We ran r2SCAN+rVV10 on NaGeBrF2 in P21/m, no. 11 and found that its ρ is 3.51 g/cm3, its decomposition energy ΔE_d (compound minus competing phases) is 78 meV per atom and its cohesive energy per atom is 3.74 eV/atom.